First-principles data

## cubic CoSi2(111)/hexagonal Hf(0001) interface
r2SCAN+rVV10 results
work of separation: 4.10 J/m²
shortest distance across: 2.54 Å
contact potential: 0.58 eV

## amorphous As30Te56Se14
r2SCAN+rVV10 results
remark: a learned potential made the glass
harmonic heat capacity (500 K): 0.235 J/(g K)
harmonic heat capacity (600 K): 0.236 J/(g K)

## Ag3I2F (Cmcm)
r2SCAN+rVV10 results
energy above hull: 37 meV/atom
cohesive energy: 2.77 eV/atom
density: 6.44 g/cm³
formation energy with spin-orbit coupling: -0.543 eV/atom

## MgZnIn (P-62m), in the MgZnAl lattice
r2SCAN-L results
density of states within about 0.2 eV of the Fermi level: 0.346 states/eV per atom

## Na3Ac2NpTe6 (C2/m)
r2SCAN+rVV10 shifted to the HSE06 gap results
refractive index at 589 nm (at 34° from c): 2.59
refractive index at 589 nm (at 44° from b): 2.77
refractive index at 589 nm (at 46° from b): 2.89

## BaRhIrAs2 (I-4m2)
r²SCAN results
field gradient Vzz (Ba): -8.17 ×10²¹ V/m²
field gradient's asymmetry (Ba): 0.00
quadrupole coupling size (Ba): 46.6 MHz
highest NQR line (Ba): 23.3 MHz
field gradient's asymmetry (Rh): 0.00

## Ba2NdSbO6 (R-3), missing antimony atom
r2SCAN with HSE06 band edges results
remark: further charges may be stable; 4f levels left out
transition level above valence band (-3/-5): 2.57 eV
transition level below conduction band (-3/-5): 3.15 eV

## YSnF7 (P21/c), at 300 K
r²SCAN results
lattice thermal conductivity: 2.4 W/(m K)
isotopically pure lattice thermal conductivity: 2.4 W/(m K)
lattice thermal conductivity in 100 nm grains: 1.9 W/(m K)
lattice thermal diffusivity: 0.99 mm²/s
isochoric heat capacity: 2.39 MJ/(m³ K)
heat capacity weighted anharmonic linewidth percent of frequency: 3.0